Computed values

DFT (r2SCAN) predicts that InGa6P4Sb3 (No. 8) (+1.5% uniaxial strain along [010]) has a first-shell P bond distance (max.) of 2.566 Å and a mean transverse strain ε_trans of -0.321 %.